Ti$_4$ON$_3$ (Pm$\bar{3}$m), temp. 300 K
functional: r²SCAN
frequency below which heat is carried (50%): 140 cm-1
frequency below which heat is carried (90%): 201 cm-1